r²SCAN+rVV10 predicts that Sr5N2Se2 in C2/m has an isochoric heat capacity (50 K) of 77.4 J/(mol K), an isochoric heat capacity (100 K) of 146.7 J/(mol K), an isochoric heat capacity (200 K) of 195.3 J/(mol K), an isochoric heat capacity (298 K) of 209.7 J/(mol K), an isochoric heat capacity (600 K) of 220.5 J/(mol K) and an isochoric heat capacity (1000 K) of 223.2 J/(mol K).

r2SCAN meta-GGA gives AuSbAs2 in C2/m an energy above hull of 34 meV/atom, a cohesive energy of 2.93 eV/atom, a states at Fermi level of 0.28 per eV per atom, an unenhanced Sommerfeld coefficient of 2.68 mJ/(mol K²), a density of 8.63 g/cm³ and a formation energy with spin-orbit coupling of -0.005 eV/atom.

PBEsol+DMFT gives Fe2TlS2 in I4/mmm an electronic heat capacity coefficient γ of 4.605 mJ/(mol K²).

r2SCAN meta-GGA predicts that BaAuGe in P-6m2 has an energy above hull of 37 meV/atom, a cohesive energy of 3.84 eV/atom, a states at Fermi level of 0.79 per eV per atom, an unenhanced Sommerfeld coefficient of 5.58 mJ/(mol K²), a density of 7.97 g/cm³ and a formation energy with spin-orbit coupling of -0.735 eV/atom.

r2SCAN meta-GGA predicts that MgCo3Si7 in R-3c has an energy above hull of 112 meV/atom, a cohesive energy of 4.66 eV/atom, a states at Fermi level of 0.27 per eV per atom, an unenhanced Sommerfeld coefficient of 7.0 mJ/(mol K²) and a density of 4.72 g/cm³.

PBEsol+DMFT gives CoPt3 in I4/mmm an electronic heat capacity coefficient γ of 72.60 mJ/(mol K²).

PBEsol+DMFT gives TiCo2Ni in I-4m2 an electronic heat capacity coefficient γ of 41.04 mJ/(mol K²).

r²SCAN+rVV10 predicts that non-crystalline ZrTiOx (Zr:Ti = 79:21) (remark: a learned potential made the glass) has a vibrational entropy at 300 K of 2.19 k_B per atom and a zero-point energy of 70.0 meV/atom.

r2SCAN meta-GGA predicts that Ni2InS3 in P-3m1 has an energy above hull of 81 meV/atom, a cohesive energy of 3.93 eV/atom, a states at Fermi level of 0.22 per eV per atom, an unenhanced Sommerfeld coefficient of 3.12 mJ/(mol K²) and a density of 5.38 g/cm³.

r2SCAN meta-GGA predicts that Li4Ga3Si3O12Br in P-43n has an isochoric heat capacity (50 K) of 60 J/(mol K), an isochoric heat capacity (100 K) of 152 J/(mol K), an isochoric heat capacity (200 K) of 301 J/(mol K), an isochoric heat capacity (298 K) of 393 J/(mol K), an isochoric heat capacity (600 K) of 508 J/(mol K) and an isochoric heat capacity (1000 K) of 547 J/(mol K).

r²SCAN+U predicts that Sr3V2O6 in P-1 has a vibrational entropy (50 K) of 14 J/(mol K), a vibrational entropy (100 K) of 59 J/(mol K), a vibrational entropy (200 K) of 160 J/(mol K), a vibrational entropy (298 K) of 242 J/(mol K), a vibrational entropy (600 K) of 415 J/(mol K) and a vibrational entropy (1000 K) of 550 J/(mol K).

r2SCAN meta-GGA gives Sn(AsO4)F in Pnma an isochoric heat capacity (50 K) of 24.5 J/(mol K), an isochoric heat capacity (100 K) of 59.5 J/(mol K), an isochoric heat capacity (200 K) of 104.3 J/(mol K), an isochoric heat capacity (298 K) of 128.8 J/(mol K), an isochoric heat capacity (600 K) of 158.2 J/(mol K) and an isochoric heat capacity (1000 K) of 168.0 J/(mol K).

r2SCAN meta-GGA gives Fe6Ni5Cu in Cmmm an energy above hull of 23 meV/atom, a cohesive energy of 4.66 eV/atom, a states at Fermi level of 0.52 per eV per atom, an unenhanced Sommerfeld coefficient of 14.6 mJ/(mol K²) and a density of 8.50 g/cm³.

r2SCAN meta-GGA predicts that CoRhSe4 in P21/c has an energy above hull of 7 meV/atom, a cohesive energy of 3.80 eV/atom, a states at Fermi level of 0.24 per eV per atom, an unenhanced Sommerfeld coefficient of 3.42 mJ/(mol K²) and a density of 7.39 g/cm³.

r2SCAN meta-GGA gives ZrTiCu in I4mm an energy above hull of 16 meV/atom, a cohesive energy of 4.86 eV/atom, a states at Fermi level of 0.49 per eV per atom, an unenhanced Sommerfeld coefficient of 3.48 mJ/(mol K²) and a density of 6.52 g/cm³.

r2SCAN meta-GGA predicts that Ca2La2Pd3 in R-3m has an energy above hull of 63 meV/atom, a cohesive energy of 4.13 eV/atom, a states at Fermi level of 0.71 per eV per atom, an unenhanced Sommerfeld coefficient of 11.69 mJ/(mol K²) and a density of 6.09 g/cm³.